[r2SCAN] MgScZrN3 [R3m, no. 160]: cell volume (hexagonal axes, Z = 3) = 220.5 Å³
[MACE-MPA-0 (machine-learned potential)] MnSe (manganese selenide) [R-3m, no. 166]: cell volume (hexagonal axes, Z = 3) = 120.5 Å³
[HSE06] Sc6TaVO2 [Fm-3m, no. 225]: cell volume = 700.2 Å³, number of atoms in the cell = 40
[HSE12s] Ti3RhCo5Ir3 [P2/m, no. 10]: cell volume (12 atoms) = 149.1 Å³
[PBEsol] RuCu [Cmmm, no. 65]: cell volume = 51.14 Å³, number of formula units Z = 2, volume per atom = 12.78 Å³
[r2SCAN+rVV10] Ni2As [Fm-3m, no. 225]: cell volume = 157.7 Å³, number of atoms in the cell = 12
[r2SCAN] K2MgZrSe3S [Pm, no. 6]: cell volume = 203.6 Å³, number of atoms in the cell = 8
[r2SCAN] ScAsO4 (scandium arsenate) [Cmcm, no. 63]: cell volume = 306.0 Å³, number of atoms in the cell = 24
[PBEsol] RbK2Cu3P2 [R-3m, no. 166]: cell volume (hexagonal axes, Z = 3) = 550.2 Å³
[r2SCAN+D4] CSCl6 [P-1, no. 2]: cell volume (Z = 2) = 391.0 Å³, volume per atom = 24.44 Å³
[PBEsol] Co2MoSi3 [P-4m2, no. 115]: cell volume (6 atoms) = 79.51 Å³
[r2SCAN] hR24-tungsten triboride: cell volume (hexagonal axes) = 219.4 Å³, number of formula units Z = 6
[PET-MAD-S 1.6 (machine-learned potential)] HfZr2TiN4 [P-6m2]: cell volume = 90.26 Å³, number of formula units Z = 1
[optB86b-vdW] Bi2O2Se (bismuth oxyselenide) [I4/mmm, no. 139]: cell volume = 186.7 Å³, number of formula units Z = 2
[PBEsol] Hf2Co2SiGe3 [Amm2]: cell volume = 242.1 Å³, number of atoms in the cell = 16
[r2SCAN+rVV10] Ba2P [P-3m1, no. 164]: cell volume (3 atoms) = 150.4 Å³, volume per atom = 50.14 Å³
[r2SCAN+rVV10] Cu2WS4 [P-42m]: cell volume = 150.4 Å³, number of atoms in the cell = 7
[PBE] BaCaLuAsO6 [P42/mmc, no. 131]: cell volume (20 atoms) = 262.4 Å³, volume per atom = 13.12 Å³
[PBE+U] SrV2Si2O8 [P-3, no. 147]: cell volume = 199.5 Å³, number of formula units Z = 1
[HSE06] Sc2AlTl [Fm-3m, no. 225]: cell volume (16 atoms) = 341.2 Å³
[r2SCAN+SOC] Zr3B2 [P4/mbm, no. 127]: cell volume (10 atoms) = 151.8 Å³
[SevenNet-0+D3(BJ) (machine-learned potential)] InGa3Te4 [P3m1]: cell volume = 249.5 Å³, number of atoms in the cell = 8
[PBEsol] K2La2SiC3O12 [Pm]: cell volume = 278.0 Å³, number of formula units Z = 1
[PBEsol] YScIn2N4 [Cmmm]: cell volume (16 atoms) = 202.9 Å³
[r2SCAN] Ca2Cu4Te3Se [Cm]: cell volume = 454.5 Å³, number of formula units Z = 2, volume per atom = 22.72 Å³
[MACE-MPA-0 (machine-learned potential)] Ba2PrRuO6 [P4/mmm, no. 123]: cell volume = 163.7 Å³, number of atoms in the cell = 10
[r2SCAN] Cd4SeS3 [P-43m, no. 215]: cell volume = 210.8 Å³, number of formula units Z = 1
[PBEsol] SnGe3O8 [C2, no. 5]: cell volume (24 atoms) = 365.0 Å³
[r2SCAN] CsMn2SbBr2 [Cm, no. 8]: cell volume = 4586 Å³, number of atoms in the cell = 144
[PBE] BiP (bismuth phosphide) [F-43m, no. 216]: cell volume = 278.6 Å³, number of formula units Z = 4
[PBEsol] InGa3P2As2 [Cm, no. 8]: cell volume = 361.9 Å³, number of atoms in the cell = 16
[r2SCAN] La3Cu2Sn4 [C2/m, no. 12]: cell volume = 481.4 Å³, number of formula units Z = 2